Computed values

V₂CoPt in P4/mmm
functional: r²SCAN
abs(m_spin) on Co (SOC): 1.13 μ_B
total spin moment M_spin with spin–orbit coupling (SOC): 0.00 μB per formula unit

ZrSi₂O₆ in C2/c, zirconium self-interstitial (Zrᵢ)
functional: r2SCAN with HSE06 band edges
charge-state transition level (+/0) referenced to the VBM: 5.48 eV
charge-state transition level (+/0) under the CBM: 1.30 eV
charge-state transition level (0/-) referenced to the VBM: 5.93 eV
charge-state transition level (0/-) under the CBM: 0.85 eV
charge-state transition level (-/2-) referenced to the VBM: 6.32 eV
charge-state transition level (-/2-) under the CBM: 0.46 eV

Mg₄Pd₅Pt₄ in I4/m
functional: r²SCAN
CIELAB lightness L*: 83
a*: 0.00
b* coordinate in CIELAB colour space: 4
C* (CIELAB color): 4

Y2Ni3IrP4 in P-4m2
functional: r²SCAN
Ni–P nearest-neighbor distance: 2.25 angstrom
Ir–P nearest-neighbor distance: 2.37 angstrom
Y–P nearest-neighbor distance: 2.97 angstrom